According to r²SCAN, ZnAl2S4 [I-4] (at 600 K) has a frequency below which heat is carried in 100 nm grains (50%) of 66 cm-1 and a frequency below which heat is carried in 100 nm grains (90%) of 126 cm-1.
At the r2SCAN+U+rVV10 level, KNiBr<sub>3</sub> [P6<sub>3</sub>/mmc, no. 194] shows a distance to the next valence band of its spin of 0.00 eV.
According to r²SCAN, MnTiVSe<sub>4</sub> [Cm, no. 8] has an energy above hull of 0.0 meV/atom, a cohesive energy of 4.39 eV/atom and a density of 5.47 g/cm³.
At the r2SCAN+U level, Ba3La2Cr2Ti3O15 [Cmmm] (remark: has imaginary modes) shows a most imaginary phonon frequency of -146 cm-1 and a highest phonon frequency of 780 cm-1.
According to HSE, Ce<sub>Mg</sub> in MgMoO<sub>4</sub>·H<sub>2</sub>O [P-1, no. 2] has a transition level above valence band (+2/+1) of 2.00 eV, a transition level below conduction band (+2/+1) of 3.69 eV, a transition level above valence band (+1/0) of 4.83 eV, a transition level below conduction band (+1/0) of 0.86 eV, a transition level above valence band (0/-1) of 4.92 eV and a transition level below conduction band (0/-1) of 0.77 eV.
According to r²SCAN, WMoO<sub>6</sub> [P2<sub>1</sub>, no. 4] has a calculated band gap of 1.8 eV.
According to r²SCAN, ScHfNi [Pnma, no. 62] has a mean Bader basin volume (Sc) of 12.2 Å³, a mean Bader basin volume (Hf) of 17.8 Å³ and a mean Bader basin volume (Ni) of 25.5 Å³.
At the r2SCAN + SOC level, W<sub>2</sub>MnFe<sub>3</sub> [P6<sub>3</sub>/mmc, no. 194] shows an orbital moments (spins along c, Mn) of 0.030 μB, an orbital moments (spins along c, Fe) of 0.057 μB and an orbital moments (spins along a, Fe) of 0.089 μB.
According to r²SCAN, Ti3Co4Ge4 [Immm] has a states at the Fermi level of 0.43 per eV per atom.
According to PBEsol+DMFT, V<sub>2</sub>MoP<sub>3</sub> [R32, no. 155] has a largest lasting moment of a d shell in the paramagnet of 0.172 μB, a largest instantaneous moment of a d shell of 1.832 μB and a mass enhancement of the quasiparticles of 1.208.
At the r2SCAN+rVV10 with HSE06 band edges level, a hexagonal BN(0001)/rhombohedral AgInO<sub>2</sub>(01-12) junction shows a valence offset (film less substrate) of -0.14 eV and a conduction offset (film less substrate) of 3.76 eV.
At the r2SCAN with HSE06 band edges level, Ni<sub>Zn</sub> in brannerite-type zinc metavanadate [C2/m, no. 12] (under the most favorable growth conditions for the defect) shows a formation energy with Fermi level at valence band top (charge +1) of -0.94 eV, a formation energy with Fermi level at valence band top (charge 0) of 0.12 eV and a formation energy with Fermi level at valence band top (charge -1) of 3.33 eV.
According to r²SCAN, a (310)-oriented Zr<sub>2</sub>Co<sub>2</sub>Zn surface [P4/mbm, no. 127] has a work function of 3.9 eV.
According to HSE, CuRu<sub>3</sub>O<sub>12</sub> [R3c, no. 161] has a sizes of the largest moments within atomic spheres (Cu) of 0.54 μB, a sizes of the largest moments within atomic spheres (Ru) of 0.22 μB and a sizes of the largest moments within atomic spheres (O) of 0.11 μB.
At the r²SCAN level, Zr substituting for Y in YAuSi [P63mc] (1 in 8) (remark: doubtful) shows a density of states within about 0.4 eV of the Fermi level of 0.419 states/eV per atom.
At the HSE06 + SOC level, CaWON<sub>2</sub> [P1, no. 1] shows a undoped conductivity over relaxation time (best conducting, 900 K) of 0.00069 ×10¹⁸ per Ω m s, a undoped conductivity over relaxation time (second, 900 K) of 0.00038 ×10¹⁸ per Ω m s and a undoped conductivity over relaxation time (third, 900 K) of 0.00026 ×10¹⁸ per Ω m s.
At the r2SCAN+U level, AcCoIrO<sub>6</sub> [P312, no. 149] shows an electron density of states mass of 3.9 m_e, an effective density of conduction states at 300 K of 2e+20 per cm³, a distance to the next conduction band of its spin of 0.43 eV, a hole mass of 7.4 m_e, a hole density of states mass of 9.9 m_e and an effective density of valence states at 300 K of 7.8e+20 per cm³.
At the r²SCAN level, MgIr4 [I4/m] shows a resistivity times mean free path along worst axis of 20.0 ×10⁻¹⁶ Ω m².
At the a hydrogen-like model (on r2SCAN's band mass) level, Te<sub>P</sub> in Be<sub>2</sub>Sn<sub>2</sub>AsP<sub>3</sub> [C2, no. 5] (remark: a hydrogen-like estimate) shows a defect's donor level by HSE06, below the conduction-band bottom of 0.03 eV and a defect's deepest level by HSE06, from the nearer band edge of 0.03 eV.
At the r²SCAN level, Rb2MgCdF6 [Fm-3m] (+2% biaxial strain in the (001) plane) shows a mean electron mass of 0.55 electron masses.
According to r²SCAN, CaTl<sub>3</sub> [Pm-3m, no. 221] has a bulk modulus of 37 GPa.
According to r²SCAN, Ti<sub>4</sub>Cu<sub>11</sub>Zn [Pm-3m, no. 221] has a bulk modulus of 156 GPa.
At the r²SCAN level, DyAgSn [P63mc] shows a plasma frequency of 1.91 eV, a rms Fermi velocity of 5.23 ×10⁵ m/s, a resistivity times mean free path of 78.3 ×10⁻¹⁶ Ω m², a lowest plasma frequency of 1.31 eV, a highest plasma frequency of 2.14 eV and a resistivity times mean free path along best axis of 64.3 ×10⁻¹⁶ Ω m².
According to MACE-MPA-0 (machine-learned potential), Sn4BiAs2 [C2/m] has a volume of 28 Å³ per atom.